Task: estimate the PBEsol+DMFT result for trigonal CrGa2S4 (P-3m1, no. 164).
Answer: largest local d moment surviving at long times in the paramagnet 3.874 Bohr magnetons and largest instantaneous d-shell magnetic moment 4.001 Bohr magnetons

Task: estimate the PBEsol+DMFT result for tetragonal TiMn2Fe5 (I4/mmm, no. 139).
Answer: largest local d moment surviving at long times in the paramagnet 0.744 Bohr magnetons, largest instantaneous d-shell magnetic moment 2.095 Bohr magnetons and quasiparticle mass enhancement factor m*/mb 1.962

Q: What does PBEsol+DMFT give for tetragonal WCo2Al(110) surface (P4/mmm, no. 123) (3.8 Å slab)?
A: The largest local d moment surviving at long times in the paramagnet is 0.347 Bohr magnetons, the largest instantaneous d-shell magnetic moment is 1.463 Bohr magnetons and the quasiparticle mass enhancement factor m*/mb is 1.433.

Task: estimate the PBEsol+DMFT result for rhombohedral C6H18Cr2N12 (R-3, no. 148) (under an applied pressure of 1 GPa).
Answer: largest local d moment surviving at long times in the paramagnet 3.100 Bohr magnetons and largest instantaneous d-shell magnetic moment 3.259 Bohr magnetons

Task: estimate the PBEsol+DMFT result for V3Mn3Sb2 (R32).
Answer: largest local d moment surviving at long times in the paramagnet 0.709 Bohr magnetons, largest instantaneous d-shell magnetic moment 2.150 Bohr magnetons and quasiparticle mass enhancement factor m*/mb 1.653

Task: estimate the PBEsol+DMFT result for B2 TiRu (Pm-3m).
Answer: largest local d moment surviving at long times in the paramagnet 0.062 Bohr magnetons and largest instantaneous d-shell magnetic moment 1.557 Bohr magnetons

Q: What does PBEsol+DMFT give for tetragonal LiZrCoPb (P42/mmc, no. 131)?
A: The largest local d moment surviving at long times in the paramagnet is 0.426 Bohr magnetons, the largest instantaneous d-shell magnetic moment is 1.455 Bohr magnetons and the quasiparticle mass enhancement factor m*/mb is 1.695.

Task: estimate the PBEsol+DMFT result for pyrochlore Y2Mo2O7 (-0.8% strain applied along the [001] axis).
Answer: largest local d moment surviving at long times in the paramagnet 1.666 Bohr magnetons, largest instantaneous d-shell magnetic moment 2.144 Bohr magnetons and quasiparticle mass enhancement factor m*/mb 4.202

Q: What does PBEsol+DMFT give for CoPtSe4 (P2/m)?
A: The largest local d moment surviving at long times in the paramagnet is 0.060 Bohr magnetons, the largest instantaneous d-shell magnetic moment is 1.340 Bohr magnetons and the quasiparticle mass enhancement factor m*/mb is 1.121.

Task: estimate the PBEsol+DMFT result for tetragonal ordered CoAl0.75Ga0.25 (P4/mmm, no. 123) (under an applied pressure of 10 GPa).
Answer: largest local d moment surviving at long times in the paramagnet 0.147 Bohr magnetons, largest instantaneous d-shell magnetic moment 1.322 Bohr magnetons and quasiparticle mass enhancement factor m*/mb 1.367

Q: What does PBEsol+DMFT give for monoclinic Mg8TiSi3Se16 (Pm, no. 6)?
A: The largest local d moment surviving at long times in the paramagnet is 0.000 Bohr magnetons and the largest instantaneous d-shell magnetic moment is 1.442 Bohr magnetons.

Q: What does PBEsol+DMFT give for tetragonal Mn5Ir4 (I4/mmm, no. 139) (under an applied pressure of 6 GPa) (remark: not the ground state)?
A: The largest local d moment surviving at long times in the paramagnet is 1.900 Bohr magnetons, the largest instantaneous d-shell magnetic moment is 2.643 Bohr magnetons and the quasiparticle mass enhancement factor m*/mb is 2.301.

Q: What does PBEsol+DMFT give for monoclinic Ca2CoAlO6 (C2/m, no. 12)?
A: The largest local d moment surviving at long times in the paramagnet is 1.829 Bohr magnetons and the largest instantaneous d-shell magnetic moment is 2.228 Bohr magnetons.

Q: What does PBEsol+DMFT give for tetragonal Co4Al3Ge (P4/mmm, no. 123) (under an applied pressure of 10 GPa)?
A: The largest local d moment surviving at long times in the paramagnet is 0.262 Bohr magnetons, the largest instantaneous d-shell magnetic moment is 1.322 Bohr magnetons and the quasiparticle mass enhancement factor m*/mb is 1.467.

Q: What does PBEsol+DMFT give for tetragonal MgFeIr2 (P4/mmm, no. 123)?
A: The largest local d moment surviving at long times in the paramagnet is 1.339 Bohr magnetons and the largest instantaneous d-shell magnetic moment is 2.164 Bohr magnetons.

Q: What does PBEsol+DMFT give for rhombohedral CsCrSe2 (R-3m, no. 166)?
A: The largest local d moment surviving at long times in the paramagnet is 3.319 Bohr magnetons and the largest instantaneous d-shell magnetic moment is 3.509 Bohr magnetons.

Task: estimate the PBEsol+DMFT result for cubic MnCo2Sn (Fm-3m, no. 225) (+1.5% biaxial strain in (111), no Poisson relaxation).
Answer: largest local d moment surviving at long times in the paramagnet 3.570 Bohr magnetons and largest instantaneous d-shell magnetic moment 3.716 Bohr magnetons

Q: What does PBEsol+DMFT give for hexagonal MnMoN2 (P63/mmc, no. 194) (remark: not the ground state)?
A: The largest local d moment surviving at long times in the paramagnet is 4.642 Bohr magnetons and the largest instantaneous d-shell magnetic moment is 4.682 Bohr magnetons.

Q: What does PBEsol+DMFT give for tetragonal Ti2ZrVGe2 (P-4m2, no. 115)?
A: The largest local d moment surviving at long times in the paramagnet is 0.490 Bohr magnetons, the largest instantaneous d-shell magnetic moment is 1.966 Bohr magnetons and the quasiparticle mass enhancement factor m*/mb is 1.309.

Q: What does PBEsol+DMFT give for CuCoGe (P-62m)?
A: The largest local d moment surviving at long times in the paramagnet is 0.157 Bohr magnetons, the largest instantaneous d-shell magnetic moment is 1.351 Bohr magnetons and the quasiparticle mass enhancement factor m*/mb is 1.331.

Task: estimate the PBEsol+DMFT result for tetragonal NiPtPd4Au2 (I4/mmm, no. 139).
Answer: largest local d moment surviving at long times in the paramagnet 0.720 Bohr magnetons and largest instantaneous d-shell magnetic moment 1.048 Bohr magnetons

Task: estimate the PBEsol+DMFT result for orthorhombic Pd2Ni(110) surface (Immm, no. 71) (10.8 Å slab).
Answer: largest local d moment surviving at long times in the paramagnet 0.904 Bohr magnetons and largest instantaneous d-shell magnetic moment 1.055 Bohr magnetons

Task: estimate the PBEsol+DMFT result for C substituting for N (next to 1 Cr, 1 Ti and 4 W) in TiWCr2N2 (P4mm) (1 in 8).
Answer: largest local d moment surviving at long times in the paramagnet 0.262 Bohr magnetons and largest instantaneous d-shell magnetic moment 1.977 Bohr magnetons

Task: estimate the PBEsol+DMFT result for cubic CsVF3 (Pm-3m, no. 221).
Answer: largest local d moment surviving at long times in the paramagnet 2.969 Bohr magnetons and largest instantaneous d-shell magnetic moment 3.003 Bohr magnetons